## SSc5Se4 (space group #71)
r²SCAN results
states at the Fermi level per eV per atom of its element (Sc 3d): 1.05
states at the Fermi level per eV per atom of its element (Se 4p): 0.072
states at the Fermi level per eV per atom of its element (S 3p): 0.055

## CuGa3Y (space group #119)
r²SCAN results
states at the Fermi level per eV per atom of its element (Y 4d): 0.39
states at the Fermi level per eV per atom of its element (Cu 3d): 0.067
states at the Fermi level per eV per atom of its element (Ga 4s): 0.011
states at the Fermi level per eV per atom of its element (Ga 4p): 0.14

## Mg2YZn9 (space group #166)
r²SCAN results
states at the Fermi level per eV per atom of its element (Y 4d): 1.04
states at the Fermi level per eV per atom of its element (Zn 3d): 0.009

## AlHf6Zr (space group #38)
r²SCAN results
states at the Fermi level per eV per atom of its element (Hf 5d): 0.87
states at the Fermi level per eV per atom of its element (Zr 4d): 0.84
states at the Fermi level per eV per atom of its element (Al 3p): 0.28

## CaCu3Al2 (space group P6/mmm)
r²SCAN results
states at the Fermi level per eV per atom of its element (Ca 3d): 0.49
states at the Fermi level per eV per atom of its element (Cu 3d): 0.078
states at the Fermi level per eV per atom of its element (Al 3p): 0.40

## AgPtSc2 (space group #225)
r²SCAN results
states at the Fermi level per eV per atom of its element (Sc 3d): 0.71
states at the Fermi level per eV per atom of its element (Pt 5d): 0.20
states at the Fermi level per eV per atom of its element (Ag 4d): 0.077

## CoO6OsYb2 (space group #2)
r²SCAN+U results
states at the Fermi level per eV per atom of its element (Yb 5d): 0.039
states at the Fermi level per eV per atom of its element (Yb 4f): 4.40
states at the Fermi level per eV per atom of its element (Co 3d): 0.018
states at the Fermi level per eV per atom of its element (Os 5d): 0.33
states at the Fermi level per eV per atom of its element (O 2p): 0.050

## Bi2Fe (space group #140)
r²SCAN results
states at the Fermi level per eV per atom of its element (Fe 3d): 0.73
states at the Fermi level per eV per atom of its element (Bi 6s): 0.034
states at the Fermi level per eV per atom of its element (Bi 6p): 0.31

## AcB2Ru2 (space group #70)
r²SCAN results
states at the Fermi level per eV per atom of its element (Ac 6d): 0.28
states at the Fermi level per eV per atom of its element (Ac 5f): 0.098
states at the Fermi level per eV per atom of its element (Ru 4d): 0.55
states at the Fermi level per eV per atom of its element (B 2p): 0.21

## BiNbPd6 (space group #123)
r²SCAN results
states at the Fermi level per eV per atom of its element (Nb 4d): 1.22
states at the Fermi level per eV per atom of its element (Pd 4d): 0.37
states at the Fermi level per eV per atom of its element (Bi 6s): 0.050
states at the Fermi level per eV per atom of its element (Bi 6p): 1.22

## Ru3V5 (space group #65)
r²SCAN results
states at the Fermi level per eV per atom of its element (V 3d): 0.76
states at the Fermi level per eV per atom of its element (Ru 4d): 0.32

## Mn2Pd5Sb (space group #55)
r²SCAN results
states at the Fermi level per eV per atom of its element (Mn 3d): 0.12
states at the Fermi level per eV per atom of its element (Pd 4d): 0.28
states at the Fermi level per eV per atom of its element (Sb 5s): 0.12
states at the Fermi level per eV per atom of its element (Sb 5p): 0.47

## Ag3PtSc4 (space group #123)
r²SCAN results
states at the Fermi level per eV per atom of its element (Sc 3d): 0.84
states at the Fermi level per eV per atom of its element (Pt 5d): 0.20
states at the Fermi level per eV per atom of its element (Ag 4d): 0.071

## CrS6V3 (space group #2)
r²SCAN results
states at the Fermi level per eV per atom of its element (Cr 3d): 0.11
states at the Fermi level per eV per atom of its element (V 3d): 0.59
states at the Fermi level per eV per atom of its element (S 3p): 0.12

## Ac3Os2O10 (space group C2/m)
r²SCAN results
states at the Fermi level per eV per atom of its element (Ac 6d): 0.060
states at the Fermi level per eV per atom of its element (Ac 5f): 0.021
states at the Fermi level per eV per atom of its element (Os 5d): 1.00
states at the Fermi level per eV per atom of its element (O 2p): 0.18

## EuK2P2S7 (space group #5)
r²SCAN+rVV10 results
states at the Fermi level per eV per atom of its element (Eu 5d): 0.050
states at the Fermi level per eV per atom of its element (Eu 4f): 2.08
states at the Fermi level per eV per atom of its element (P 3p): 0.005
states at the Fermi level per eV per atom of its element (S 3p): 0.27

## Sc2HfCo (space group Cmcm)
r²SCAN results
states at the Fermi level per eV per atom of its element (Sc 3d): 0.55
states at the Fermi level per eV per atom of its element (Hf 5d): 0.72
states at the Fermi level per eV per atom of its element (Co 3d): 0.37

## C3Mn4Nb2Zn3 (space group #15)
r²SCAN results
states at the Fermi level per eV per atom of its element (Nb 4d): 0.52
states at the Fermi level per eV per atom of its element (Mn 3d): 0.51
states at the Fermi level per eV per atom of its element (Zn 3d): 0.011
states at the Fermi level per eV per atom of its element (C 2p): 0.11

## CoSiTi (space group #11)
r²SCAN results
states at the Fermi level per eV per atom of its element (Ti 3d): 0.50
states at the Fermi level per eV per atom of its element (Co 3d): 0.51
states at the Fermi level per eV per atom of its element (Si 3p): 0.11

## Ga3Ni7 (space group #12)
r²SCAN results
states at the Fermi level per eV per atom of its element (Ni 3d): 0.59
states at the Fermi level per eV per atom of its element (Ga 4s): 0.039
states at the Fermi level per eV per atom of its element (Ga 4p): 0.14

## Ba2Bi (space group #139)
r²SCAN+rVV10 results
states at the Fermi level per eV per atom of its element (Ba 5d): 0.51
states at the Fermi level per eV per atom of its element (Bi 6s): 0.006
states at the Fermi level per eV per atom of its element (Bi 6p): 0.041

## Ni2YbZn3 (space group #191)
r²SCAN results
states at the Fermi level per eV per atom of its element (Yb 5d): 0.74
states at the Fermi level per eV per atom of its element (Yb 4f): 1.01
states at the Fermi level per eV per atom of its element (Ni 3d): 0.46
states at the Fermi level per eV per atom of its element (Zn 3d): 0.013

## AlAuGa (space group #131)
r²SCAN results
states at the Fermi level per eV per atom of its element (Au 5d): 0.060
states at the Fermi level per eV per atom of its element (Ga 4s): 0.043
states at the Fermi level per eV per atom of its element (Ga 4p): 0.34
states at the Fermi level per eV per atom of its element (Al 3p): 0.28

## GeMn7N2 (space group #123)
r²SCAN results
states at the Fermi level per eV per atom of its element (Mn 3d): 0.55
states at the Fermi level per eV per atom of its element (Ge 4s): 0.019
states at the Fermi level per eV per atom of its element (Ge 4p): 0.30
states at the Fermi level per eV per atom of its element (N 2p): 0.086